formula & symmetry & system & functional & remark & calculated band gap [eV] \\
\hline
Mg2Pb5Se2Te5 & No. 160 & +1% biaxial strain in the (0001) plane & HSE06 & - & 0.9 \\
CoPr6Br10 & No. 2 & - & HSE06 & 4f levels left out & 0.8 \\
Ce3ON2 & No. 71 & - & HSE06 & - & 0.0 \\
Ti2Ta3CN4 & No. 156 & - & HSE06 & - & 0.0 \\